Computed values

hexagonal LaPdSn (P-62m, #189) | r²SCAN | CIE L*: 77 | a* coordinate in CIELAB color space: 1 | color parameter b*: 3 | C*: 4
Pd6CuBi (P4/mmm) | r²SCAN | CIE L*: 84 | a* coordinate in CIELAB color space: 0.00 | color parameter b*: 3 | C*: 3
cubic TiPdAuZn (F-43m, #216) | r²SCAN | CIE L*: 74 | a* coordinate in CIELAB color space: -5 | color parameter b*: 4 | C*: 7
tetragonal CaHf2Rh3 (P4/mmm, #123) | r²SCAN | CIE L*: 70 | a* coordinate in CIELAB color space: 7 | color parameter b*: 10 | C*: 12
orthorhombic AuIn2Se (Cmc21, #36) | r²SCAN+rVV10 | CIE L*: 76 | a* coordinate in CIELAB color space: -1 | color parameter b*: -2 | C*: 2
orthorhombic CaMg12Zn5 (Immm, #71) | r²SCAN | CIE L*: 92 | a* coordinate in CIELAB color space: 0.00 | color parameter b*: 0.00 | C*: 0.00
tetragonal CaMg2In5 (I4/mmm, #139) | r²SCAN | CIE L*: 92 | a* coordinate in CIELAB color space: 1 | color parameter b*: 0.00 | C*: 1
NbNi15Si4 (P4/mmm) | r²SCAN | CIE L*: 84 | a* coordinate in CIELAB color space: 0.00 | color parameter b*: 6 | C*: 6